First-principles data

TiO2 (I41/a), on the lattice of NbO2
functional: optPBE-vdW
electron effective mass: 1.32 m_e
expt.: unstrained TiO2 (anatase, I41/amd): electron mass 1 m_e (single crystal)

CdSr4F10 (I4/m)
functional: DFT-r2SCAN
energy above hull: 14 meV/atom
cohesive energy: 5.01 eV/atom
density: 4.66 g/cm³

C16H22CuN4O10 (P-1)
functional: r²SCAN+rVV10
mean Bader charge (N): -1.35 e
mean Bader charge (H): 0.31 e
mean Bader charge (Cu): 1.28 e
mean Bader charge (C): 0.62 e
mean Bader charge (O): -1.25 e

Sn2Au3Ge2 (C2/m)
functional: DFT-r2SCAN
elastic constant (C11): 100 GPa
elastic constant (C12): 42.7 GPa
elastic constant (C13): 52.6 GPa
elastic constant (C22): 117 GPa
elastic constant (C23): 84.2 GPa
elastic constant (C33): 105 GPa

K4(H2P2O7)2·H2O (C2/c)
functional: DFT-r2SCAN
electron density of states mass: 0.54 m_e
effective density of conduction states at 300 K: 9.9e+18 per cm³
distance to the next conduction band: 0.91 eV
hole mass: 12 m_e
hole density of states mass: 10 m_e
effective density of valence states at 300 K: 8.4e+20 per cm³

stannite SnCdAg2S4, substitutional Dy on the Cd site
functional: DFT-HSE06
remark: 4f levels left out
transition level above valence band (+1/0): 1.29 eV
transition level below conduction band (+1/0): 0.02 eV

BeAgAsO4 (I-4)
functional: DFT-r2SCAN
electron mass (in the ab plane): 0.41 m_e
electron mass (along c): 0.43 m_e

Cr4SnS8 (F-43m), temperature: 300, mass of: Sn, mass: 28.1
functional: Boltzmann equation in r²SCAN, with Sn's mass set to 28.1
remark: without scattering by spins
mean lattice thermal conductivity at 300 K by the Boltzmann equation in r2SCAN, with one element's mass changed: 14.36 W/(m K)
lattice thermal conductivity in its best direction at 300 K by the Boltzmann equation in r2SCAN, with one element's mass changed: 14.36 W/(m K)
lattice thermal conductivity in its worst direction at 300 K by the Boltzmann equation in r2SCAN, with one element's mass changed: 14.36 W/(m K)
ratio of the best direction's lattice thermal conductivity to the worst's at 300 K by the Boltzmann equation in r2SCAN, with one element's mass changed: 1.00
mean lattice thermal conductivity with one isotope of each element at 300 K by the Boltzmann equation in r2SCAN, with one element's mass changed: 14.54 W/(m K)
lattice thermal conductivity along a at 300 K by the Boltzmann equation in r2SCAN, with one element's mass changed: 14.36 W/(m K)

BaNb2O6 (Pbam)
functional: Boltzmann equation in r²SCAN
share of the lattice thermal conductivity that is tunnelling between modes at 300 K by the Boltzmann equation in r2SCAN: 16.69 %
mean width of the phonons, as a share of their frequency, at 300 K by the Boltzmann equation in r2SCAN: 3.85 %

P4O6 (I-43m), (100) surface
functional: r²SCAN+rVV10
surface energy: 0.08 J/m2

TaMnRu2 (P4/mmm)
functional: DFT-r2SCAN
mean interband ε2 from 800 to 2500 nm: 29

Y6Ge2Te3Se (C2/m)
functional: r²SCAN+rVV10
formation energy: -1.60 eV/atom

AlPdBaSi2 (I-4m2)
functional: DFT-r2SCAN
plasma frequency: 4.13 eV
rms Fermi velocity: 6.93 ×10⁵ m/s
resistivity times mean free path: 20.9 ×10⁻¹⁶ Ω m²
lowest plasma frequency: 3.10 eV
highest plasma frequency: 4.55 eV
resistivity times mean free path along best axis: 18.1 ×10⁻¹⁶ Ω m²

Ti2BaO5 (C2/m), p-type carriers
functional: r²SCAN+SOC
Seebeck coefficient at 900 K (doping 1e+18 per cm³): 751 μV/K
Seebeck coefficient at 900 K (doping 1e+19 per cm³): 553 μV/K
Seebeck coefficient at 900 K (doping 1e+20 per cm³): 354 μV/K
Seebeck coefficient at 900 K (doping 1e+21 per cm³): 158 μV/K

ScY3O6 (R-3), substitutional Cl on the O site, site 18f at 0.03 0.21 0.4
functional: DFT-HSE06
zero phonon line (hole capture at charge 0): 5.37 eV
relaxation energy (hole capture at charge 0): 1.35 eV
mean phonon energy (hole capture at charge 0): 51 meV
lower bound on the Huang Rhys factor (hole capture at charge 0): 26.4
classical barrier to nonradiative capture (hole capture at charge 0): 2.98 eV
emission peak if radiative (hole capture at charge 0): 4.01 eV

PbTl2Po2 (R-3m)
functional: r²SCAN+rVV10
calculated least direct gap: 0.83 eV
calculated band gap with spin-orbit coupling: 0.00 eV

LiOH(001) (P4/nmm)/AlInN2(100) (Pmc2_1) [wurtzite (11-20)] stack
functional: r²SCAN+rVV10 with HSE06 band edges
valence offset (film less substrate): -3.05 eV
conduction offset (film less substrate): 0.620 eV

ReTl2Br6 (P-1)
functional: r²SCAN+rVV10
volume: 30.2 Å³/atom

Zr2ON2 (P1)
functional: DFT-r2SCAN
hole mass (at 18° from [1−1−1]): 1.4 m_e
hole mass (at 19° from the normal to the ab plane): 2.2 m_e
hole mass (at 2° from [110]): 7.2 m_e

SnULiS4 (Imma)
functional: r²SCAN+rVV10
nearest neighbours (Li–S): 2.54 Å
nearest neighbours (U–S): 2.64 Å
nearest neighbours (Sn–S): 2.74 Å

FeMn3N4 (I-42m)
functional: DFT-r2SCAN
electrons per atom (filled shells, Mn 3d): 5.2
band centre from the Fermi level (filled shells, Mn 3d): -3.69 eV
electrons per atom (filled shells, Fe 3d): 6.3
band centre from the Fermi level (filled shells, Fe 3d): -3.38 eV
electrons per atom (filled shells, N 2p): 4.3
band centre from the Fermi level (filled shells, N 2p): -4.90 eV

Rh2SiSb (P2_1/m)
functional: DFT-r2SCAN
absorption of a small sphere in water (400 to 700 nm): 12 μm²/μm³
absorption of a small sphere in water (700 to 1350 nm): 4.1 μm²/μm³

Ti2CaO5 (Pmmn)
functional: DFT-r2SCAN
remark: without LO-TO splitting
highest zone-center phonon: 883 cm-1

ZnCdMg2S4 (Pmn2_1)
functional: r²SCAN+rVV10
change of the mean refractive index with pressure: 1.34 10⁻³ per GPa
largest stress-optic coefficient: 13.4 per TPa
largest acousto-optic figure of merit for longitudinal sound: 0.77 10⁻¹⁵ s³/kg
largest Brillouin figure n⁷p²/ρv: 46.2 10⁻⁹ m² s/kg

Sr3S2I2 (C2/m)
functional: r²SCAN+rVV10
electron density of states mass: 0.72 m_e
effective density of conduction states at 300 K: 1.5e+19 per cm³
distance to the next conduction band: 1.29 eV
hole mass: 1.5 m_e
hole density of states mass: 1.6 m_e
effective density of valence states at 300 K: 5.1e+19 per cm³

Zr3VO (Cmcm), no spin
functional: DFT (LDA)
density of states within about 0.2 eV of the Fermi level: 1.336 states/eV per atom

Mn3CaO6 (Cmc2_1)
functional: DFT-HSE06
calculated gap of one spin: 4.75 eV

delta-WC, -1.5% biaxial strain in the (11-20) plane
functional: DFT-r2SCAN
density of states within about 0.2 eV of the Fermi level: 0.135 states/eV per atom
energy relative to the unstrained cell: 13.28 meV/atom
mean in-plane stress, positive in tension: -13.92 GPa

In2MgSrI6 (R3)
functional: r²SCAN+rVV10
energy above hull: 77 meV/atom
cohesive energy: 2.86 eV/atom
density: 4.42 g/cm³
formation energy with spin-orbit coupling: -1.063 eV/atom

cubic spinel In2ZnO4, substitutional N on the O site, in the growth that favours it most
functional: r²SCAN with HSE06 band edges
formation energy with Fermi level in mid gap: 2.84 eV

Ca2Pt4Al3Si (P-4m2)
functional: DFT-r2SCAN
unscreened plasma energy of free electrons: 3.82 eV
least unscreened plasma energy over polarisations: 2.75 eV
lowest plasmon: 15.22 eV
plasmonic quality −ε1/ε2 at 633 nm: 0.86
sunlight absorbed by an opaque piece: 33 %
daylight through a 10 nm film: 33 %

BiCaSe2Br (C2/m), +0.75% biaxial strain in the (001) plane
functional: MACE-MPA-0+D3(BJ) (machine-learned potential)
energy relative to the unstrained cell: 0.686 meV/atom
mean in-plane stress, positive in tension: 0.492 GPa